Ce7BBr12 (R-3, No. 148); r2SCAN+U; energy above hull (E_hull) 0.0 meV per atom; density ρ 4.71 g/cm3
hilgardite-3A (Ca2B5O9Cl·H2O); r²SCAN; energy above hull (E_hull) 0.0 meV per atom; cohesive energy Ec 6.05 eV per atom; density ρ 2.69 g/cm3; vs experiment: Ca2B5O9Cl(H2O) (hilgardite-4M, Cc): density = 2.69 g/cm³ (from cell, X-ray)
FrHgCmSe3 (Cmcm, No. 63); r2SCAN+rVV10; energy above hull (E_hull) 0.0 meV per atom; density ρ 7.76 g/cm3; total magnetic moment 0.00 μB per formula unit; heat of formation with spin-orbit effects included -1.382 eV per atom
TaTl2NaS4 (Pmn21, No. 31); r2SCAN+rVV10; energy above hull (E_hull) 57 meV per atom; cohesive energy Ec 4.23 eV per atom; density ρ 5.25 g/cm3; heat of formation with spin-orbit effects included -0.879 eV per atom
CaEuI4 (P2/m); r2SCAN+rVV10; energy above hull (E_hull) 10 meV per atom; cohesive energy Ec 3.58 eV per atom; density ρ 4.60 g/cm3; heat of formation with spin-orbit effects included -1.822 eV per atom
hexagonal In2ZnS4 (P-3m1, No. 164); r2SCAN+rVV10; energy above hull (E_hull) 83 meV per atom; cohesive energy Ec 3.51 eV per atom; density ρ 4.34 g/cm3; vs experiment: In2ZnS4 ((III)a layered polytype, R3m): density = 4.42 g/cm³
Mn5VP6O24 (P1, No. 1); r2SCAN+U; energy above hull (E_hull) 41 meV per atom; density ρ 3.42 g/cm3
CoBiLiF6 (P-31c, No. 163); r2SCAN+U; energy above hull (E_hull) 28 meV per atom; density ρ 5.54 g/cm3; heat of formation with spin-orbit effects included -2.569 eV per atom
Ru3(CO)6Cl6·8H2O (P-1); r2SCAN+rVV10; energy above hull (E_hull) 42 meV per atom; cohesive energy Ec 4.32 eV per atom; density ρ 2.48 g/cm3
CrTl2NaBr6 (P21/c, No. 14); r2SCAN+U+rVV10; energy above hull (E_hull) 20 meV per atom; density ρ 5.50 g/cm3; heat of formation with spin-orbit effects included -1.090 eV per atom
InAsS3 (Cmc21, No. 36); r2SCAN+rVV10; energy above hull (E_hull) 40 meV per atom; cohesive energy Ec 3.42 eV per atom; density ρ 4.36 g/cm3
C14H14Cl2FeN3O3 (P-1, No. 2); r2SCAN+rVV10; energy above hull (E_hull) 222 meV per atom; cohesive energy Ec 4.92 eV per atom; density ρ 1.75 g/cm3
UBi3Na3Se8 (R-3m, No. 166); r2SCAN+rVV10; energy above hull (E_hull) 16 meV per atom; cohesive energy Ec 3.55 eV per atom; density ρ 6.18 g/cm3; heat of formation with spin-orbit effects included -0.913 eV per atom
ZrBi3Rb3S8 (R-3m, No. 166); r2SCAN+rVV10; energy above hull (E_hull) 4 meV per atom; cohesive energy Ec 3.83 eV per atom; density ρ 4.68 g/cm3; heat of formation with spin-orbit effects included -1.045 eV per atom
MnCaLiF6 (C2/c, No. 15); r2SCAN+U; energy above hull (E_hull) 23 meV per atom; density ρ 3.23 g/cm3
NbLi2CsS4 (I-42m, No. 121); r2SCAN+rVV10; energy above hull (E_hull) 80 meV per atom; cohesive energy Ec 4.23 eV per atom; density ρ 2.96 g/cm3
Cs2RbSb2Cl9 (P-3m1); r2SCAN+rVV10; energy above hull (E_hull) 6 meV per atom; cohesive energy Ec 3.10 eV per atom; density ρ 3.42 g/cm3; heat of formation with spin-orbit effects included -1.686 eV per atom
K2SrAsS4 (P1); r2SCAN+rVV10; energy above hull (E_hull) 73 meV per atom; cohesive energy Ec 3.67 eV per atom; density ρ 2.72 g/cm3
NpMnSr2O6 (P21/c, No. 14); r2SCAN+U; energy above hull (E_hull) 3 meV per atom; density ρ 6.69 g/cm3
NaAgOsBr6 (P-31c); r2SCAN+rVV10; energy above hull (E_hull) 45 meV per atom; cohesive energy Ec 2.99 eV per atom; density ρ 5.50 g/cm3
Re3HS4 (C2/m); r²SCAN; energy above hull (E_hull) 0.0 meV per atom; cohesive energy Ec 5.14 eV per atom; density ρ 7.30 g/cm3; heat of formation with spin-orbit effects included -0.508 eV per atom
MnSrOSe (P21/m, No. 11); r²SCAN; energy above hull (E_hull) 70 meV per atom; cohesive energy Ec 4.67 eV per atom; density ρ 4.42 g/cm3
Cs2Rb2Sb2O5 (Cm); r2SCAN+rVV10; energy above hull (E_hull) 14 meV per atom; cohesive energy Ec 3.78 eV per atom; density ρ 4.64 g/cm3; heat of formation with spin-orbit effects included -1.680 eV per atom
BaB4O7 (Pmn21, No. 31); r²SCAN; energy above hull (E_hull) 0.0 meV per atom; cohesive energy Ec 6.70 eV per atom; density ρ 4.56 g/cm3; vs experiment: BaB4O7 (monoclinic, P21/c): density = 3.57 g/cm³ (single crystal)